DFT results

| Compound | Symmetry | Functional | Result |
|---|---|---|---|
| Rh2AgIn | P4/mmm | optB88-vdW | cell volume (4 atoms) 65.68 Å³; volume per atom 16.42 Å³ |
| NiGe | I4/mmm | MACE-MPA-0 (machine-learned potential) | volume of the conventional unit cell (8 atoms) 113.0 Å³; volume per atom 14.13 Å³ |
| Rb2MnI6 | Fm-3m | r²SCAN | cell volume (36 atoms) 1460 Å³ |
| MoW3Si8 | C2/m | MACE-MPA-0 (machine-learned potential) | volume of the conventional unit cell (24 atoms) 324.5 Å³ |
| TlTaF8 | Amm2 | r²SCAN | unit cell volume (20 atoms) 268.6 Å³; volume per atom 13.43 Å³ |
| Al2Ga4P3As3 | P1 | PET-MAD-S 1.6 (machine-learned potential) | volume of the conventional unit cell 258.9 Å³; number of formula units Z 1 |
| Al5P2As2Sb | R3m | GFN1-xTB (tight binding) | unit cell volume (hexagonal axes) 662.3 Å³; number of atoms in the cell 30 |
| Ba5La | P4/mmm | PET-MAD-S 1.6 (machine-learned potential) | cell volume 338.6 Å³; number of formula units Z 1; volume per atom 56.43 Å³ |